Task: estimate the DFT (r2SCAN) result for monoclinic BaAu2(SO4)4 (C2/m, monoclinic) (at 600 kelvin).
Answer: isochoric heat capacity per unit volume 2.15 MJ/(m³ K)

Task: estimate the DFT (r2SCAN) result for triclinic RbZn2(HPO4)(PO4) (P-1, triclinic) (at 300 kelvin).
Answer: isochoric heat capacity per unit volume 1.83 MJ/(m³ K)

Q: What does r2SCAN+rVV10 give for tetragonal rhenium nitride tetrachloride (I4, tetragonal) (at 600 kelvin)?
A: The isochoric heat capacity per unit volume is 1.75 MJ/(m³ K).

Q: What does DFT (r2SCAN) give for trigonal AgMgRuF6 (P-31c, trigonal) (at 300 kelvin)?
A: The isochoric heat capacity per unit volume is 2.51 MJ/(m³ K).

Q: What does DFT (r2SCAN) give for rhombohedral In2(CN2)3 (R-3c, rhombohedral) (at 300 kelvin)?
A: The isochoric heat capacity per unit volume is 1.91 MJ/(m³ K).